Crystal; Symmetry; Method; Remark; Result
monoclinic sodium trihydrogen selenite (NaH3Se2O6); P21/c; HSEsol; -; "unit cell volume 280.6 Å³; number of formula units Z 2; volume per atom 11.69 Å³"
monoclinic barium tantalum oxide (Ba2Ta2O7); C2/m; r2SCAN; -; cell volume V (22 atoms) 436.7 Å³
tetragonal lithium scandium oxide (LiScO2); I41/amd; r²SCAN+rVV10; -; "volume of the unit cell 160.5 Å³; number of formula units Z 4"
MgZrIrAl; F-43m; CAM-B3LYP; -; "volume of the conventional unit cell 261.9 Å³; number of formula units Z 4"
A15 Mo3Al; -; PBE+D3; -; "unit cell volume 118.8 Å³; number of formula units Z 2"
trigonal tungsten titanium selenide (WTi2Se6); P-31m; SCAN; -; volume of the conventional unit cell (Z = 1) 192.7 Å³
tetragonal Pd2AlGa intermetallic; P4/mmm; r2SCAN; -; "conventional cell volume 57.28 Å³; number of formula units Z 1"
monoclinic Na3BSe3; C2/c; r2SCAN; -; "unit cell volume 653.0 Å³; number of formula units Z 4"
monoclinic calcium orthosilicate (Ca2SiO4); P21/c; r2SCAN; -; unit cell volume (Z = 4) 376.9 Å³
Cd2Zn3Hg3S2Te6; C2; SevenNet-0 (machine-learned potential); -; "unit-cell volume (32 atoms) 999.8 Å³; volume per atom 31.24 Å³"
rhombohedral Cu2GeSiO6; R3; MACE-MPA-0 (machine-learned potential); -; "unit-cell volume (hexagonal axes) 291.2 Å³; number of formula units Z 3"
monoclinic CuAgB2S2Se2; C2; PBEsol; -; "volume of the unit cell 257.4 Å³; number of atoms in the cell 16; volume per atom 16.09 Å³"
orthorhombic RuInPb intermetallic; Imma; PET-OMAD-S (machine-learned potential); -; unit cell volume (12 atoms) 264.2 Å³
hexagonal IrCuAl2 intermetallic; P-6m2; PBEsol; -; "volume of the unit cell 55.08 Å³; number of formula units Z 1; volume per atom 13.77 Å³"
tetragonal Al2Rh intermetallic; P4/mmm; vdW-DF-C09; -; "volume of the conventional unit cell 50.89 Å³; number of formula units Z 1"
trigonal Au6GeBi2; P-3m1; PET-OMAD-S (machine-learned potential); -; volume of the unit cell (9 atoms) 179.8 Å³
hexagonal perovskite Ba3MgIr2O9; -; r2SCAN; -; unit cell volume (30 atoms) 407.4 Å³
orthorhombic MnCo2PdNi4 intermetallic; Pmmm; LDA; doubtful; "unit cell volume 85.01 Å³; number of formula units Z 1"
tetragonal Y2NiIn8 intermetallic; P4/mmm; PBE; -; "unit cell volume 259.6 Å³; number of formula units Z 1"
triclinic C15H13KN2OS2; P-1; r²SCAN+rVV10; -; "cell volume V (68 atoms) 735.8 Å³; volume per atom 10.82 Å³"
tetragonal titanium nickel boride (TiNi2B2); I4/mmm; rVV10; -; unit cell volume (10 atoms) 96.44 Å³
orthorhombic potassium gold phosphide (K2AuP); Cmcm; PET-OMAD-S (machine-learned potential); -; conventional cell volume (16 atoms) 435.3 Å³
orthorhombic Ca3Mg2AgTl6Al3; F222; SevenNet-l3i5 (machine-learned potential); doubtful: it relaxed to a cell whose proportions differ from the given one's by over 8%; "unit cell volume 1567 Å³; number of formula units Z 4"
trigonal cobalt platinum telluride (Co2PtTe6); P-31m; PBEsol; -; unit cell volume (9 atoms) 202.9 Å³
monoclinic In6Se3Te2S; Cm; PET-OMat-S+D3(BJ) (machine-learned potential); -; "cell volume 741.8 Å³; number of atoms in the cell 24"
monoclinic tin platinum selenide (SnPtSe4); P21/m; rev-vdW-DF2; -; "volume of the conventional unit cell (12 atoms) 285.0 Å³; volume per atom 23.75 Å³"
orthorhombic yttrium manganese silicide (YMnSi2); Cmcm; r²SCAN+rVV10; -; conventional cell volume (Z = 4) 266.9 Å³
monoclinic copper titanium oxide (CuTi2O5); C2/c; r2SCAN; -; "unit-cell volume 337.3 Å³; number of formula units Z 4; volume per atom 10.54 Å³"
orthorhombic titanium boride (Ti3B4); Immm; r2SCAN; -; "unit cell volume 135.5 Å³; number of atoms in the cell 14"
tetragonal TaAsP; P4/nmm; PET-OMat-S (machine-learned potential); -; "unit cell volume 98.47 Å³; number of atoms in the cell 6"
cubic ordered PdAl1.75In0.25; P-43m; PBEsol; -; "cell volume 211.1 Å³; number of atoms in the cell 12"
trigonal Pd3AuSn2 intermetallic; P-3m1; PBEsol; -; volume of the unit cell (6 atoms) 101.8 Å³